First-principles data

Compound	Space group	Theory	Result
RbLiZnTe2	I-4m2	r²SCAN+rVV10	volume per atom 29.1 Å3/atom
monoclinic CrMn2C	#11	r2SCAN	average Bader volume of Cr 10.5 Å³; average Bader volume of Mn 10.8 Å³; average Bader volume of C 9.9 Å³
Ta3NbS6	P6322	r2SCAN	shear modulus G 77 GPa; modulus of elasticity 187 GPa
triclinic BaCa2CuF8	#2	r2SCAN	heat of formation -3.56 eV atom⁻¹